{"formula": "titanium zirconium tin carbide (TiZrSnC)", "sg": "#186", "xc": "SOGGA", "unit cell volume [Å³]": 127.6, "number of formula units Z": 2}
{"formula": "ruthenium diselenide", "sg": "#136", "xc": "LDA", "unit cell volume [Å³]": 116.3, "number of formula units Z": 2, "volume per atom [Å³]": 19.38}